formula	space group	system	method	result
In2AsP	P-4m2	(100) surface	DFT (r2SCAN)	γ<sub>surf</sub> 0.64 J/m^2
AlB2N3	Imm2	-0.5% uniaxial strain along [010]	HSEsol	calculated band gap 4.32 eV
La<sub>5</sub>Ni<sub>2</sub>Te	I4/mcm	-	DFT (r2SCAN)	absorption cross section per unit volume of a small sphere in water from 400 to 700 nm 21 μm²/μm³; absorption cross section per unit volume of a small sphere in water from 700 to 1350 nm 5.9 μm²/μm³
Mg6Cu7	R-3m	-	DFT (r2SCAN)	avg. Bader charge (Mg) 1.44 e; avg. Bader charge (Cu) -1.17 e
Sr<sub>3</sub>Ce<sub>2</sub>ZrN<sub>6</sub>	C2/m	-	DFT (r2SCAN)	electron effective mass at 14° from [101] 0.63 mₑ; m<sub>e</sub>* along b 0.73 mₑ; electron effective mass at 15° from [10−1] 0.82 mₑ
FeSn<sub>3</sub>Se	Pm-3m	-	DFT (r2SCAN)	conduction-band effective mass 0.40 mₑ
rubidium silanide (RbSiH<sub>3</sub>)	P2<sub>1</sub>/m	-	DFT (r2SCAN)	elastic constant C<sub>44</sub> 5.2 GPa; elastic constant C<sub>55</sub> 5.8 GPa; elastic constant C<sub>66</sub> 12.0 GPa; elastic constant C<sub>15</sub> -0.2 GPa; elastic constant C<sub>25</sub> 0.6 GPa; elastic constant C<sub>35</sub> 1.3 GPa
Cs2Au	Pbcn	-	DFT (r2SCAN)	formation energy -0.21 eV/atom
YCuS<sub>2</sub>	P2<sub>1</sub>2<sub>1</sub>2<sub>1</sub>	(010) facet, S-terminated, with S beneath	DFT (r2SCAN)	average surface stress (f<sub>xx</sub> + f<sub>yy</sub>)/2 (positive in tension) 1.1 N/m
MgTa<sub>3</sub>Ru<sub>4</sub>	I4/mmm	-	DFT (r2SCAN)	real part of the relative permittivity at 633 nm 16; imaginary part of the dielectric function at 633 nm 26
Ba<sub>3</sub>BiP	P2<sub>1</sub>/c	-	r²SCAN+rVV10	formation energy -1.19 eV/atom
Y6NbO12	R-3	-	hybrid DFT (HSE06)	calculated band gap 1.72 eV